{"compound": "Ge4SSe3", "space_group": "Pmmm", "method": "PET-OMAD-S (machine-learned potential)", "volume of the conventional unit cell [Å³]": 167.1, "number of formula units Z": 1}
{"compound": "orthorhombic Cu6SnWSe4S4", "space_group": "Imm2", "method": "vdW-DF2", "unit cell volume (Z = 2) [Å³]": 763.3}
{"compound": "cubic silicon tetrafluoride (SiF4)", "space_group": "I-43m", "method": "CHGNet 0.3.0+D3(BJ) (machine-learned potential)", "cell volume V (10 atoms) [Å³]": 149.7}
{"compound": "monoclinic LuCuS2", "space_group": "P21/c", "method": "r2SCAN+rVV10", "unit cell volume [Å³]": 280.8, "number of formula units Z": 4}
{"compound": "YScRuAg", "space_group": "P4mm", "method": "LDA", "conventional cell volume (4 atoms) [Å³]": 74.32, "volume per atom [Å³]": 18.58}
{"compound": "monoclinic K6Au2Si3Ge5", "space_group": "Pm", "method": "GGA-PBEsol", "unit cell volume [Å³]": 467.5, "number of formula units Z": 1}
{"compound": "triclinic C16H12O10", "space_group": "P-1", "method": "r2SCAN+rVV10", "unit cell volume (Z = 2) [Å³]": 709.8}
{"compound": "trigonal Ga2AlP2As", "space_group": "P-3m1", "method": "PET-OMat-S (machine-learned potential)", "cell volume V [Å³]": 106.2, "number of atoms in the cell": 6, "volume per atom [Å³]": 17.70}
{"compound": "β-copper(I) iodide", "space_group": "P-3m1", "method": "rVV10", "unit cell volume [Å³]": 107.7, "number of atoms in the cell": 4}
{"compound": "triclinic C6H23N3NiO7Te", "space_group": "P-1", "method": "r2SCAN+rVV10", "unit-cell volume (Z = 2) [Å³]": 688.4}
{"compound": "rhombohedral NaSnS2", "space_group": "R-3m", "method": "r²SCAN", "cell volume (hexagonal axes) [Å³]": 263.8, "number of formula units Z": 3}
{"compound": "orthorhombic carbon diselenide (CSe2)", "space_group": "Pbcn", "method": "LDA", "unit cell volume [Å³]": 304.3, "number of atoms in the cell": 12, "volume per atom [Å³]": 25.36}
{"compound": "monoclinic ordered Sn0.1Si0.4Ge0.5", "space_group": "Cm", "method": "PET-OMat-S (machine-learned potential)", "conventional cell volume (20 atoms) [Å³]": 467.5}
{"compound": "cubic Cs2FeBO4", "space_group": "F-43m", "method": "r2SCAN+U", "cell volume V (32 atoms) [Å³]": 481.6, "volume per atom [Å³]": 15.05}
{"compound": "tetragonal Ca2MnVO6", "space_group": "P4/mmm", "method": "GGA-PBE", "conventional cell volume (10 atoms) [Å³]": 109.0}
{"compound": "tetragonal MnCu5Al", "space_group": "P4/mmm", "method": "r²SCAN", "remark": "not the ground state", "unit cell volume [Å³]": 94.29, "number of formula units Z": 1}
{"compound": "triclinic Cu2HgSiS2TeSe", "space_group": "P1", "method": "GGA-PBEsol", "volume of the conventional unit cell (8 atoms) [Å³]": 172.7}
{"compound": "monoclinic SbNbCl8", "space_group": "C2/m", "method": "vdW-DF-cx", "unit cell volume (Z = 2) [Å³]": 539.0, "volume per atom [Å³]": 26.95}
{"compound": "orthorhombic CsPbIClBr", "space_group": "Pmmm", "method": "LDA", "cell volume V [Å³]": 198.9, "number of atoms in the cell": 5, "volume per atom [Å³]": 39.77}
{"compound": "monoclinic Ca2ZnMn2(CN2)5", "space_group": "C2/m", "method": "r2SCANh", "volume of the unit cell (Z = 2) [Å³]": 495.6}
{"compound": "cubic MgAgCd2", "space_group": "Fm-3m", "method": "PET-OMat-S (machine-learned potential)", "unit cell volume [Å³]": 320.8, "number of atoms in the cell": 16}
{"compound": "monoclinic Pd3PtNi8", "space_group": "C2/m", "method": "EAM (force field)", "volume of the unit cell (Z = 2) [Å³]": 293.4, "volume per atom [Å³]": 12.22}
{"compound": "Cd2OS", "space_group": "Pnma", "method": "GGA-PBEsol", "unit cell volume (Z = 4) [Å³]": 297.1}
{"compound": "hexagonal potassium tetrasilicate (K2Si4O9)", "space_group": "P63/m", "method": "PBE0", "volume of the unit cell [Å³]": 363.6, "number of atoms in the cell": 30}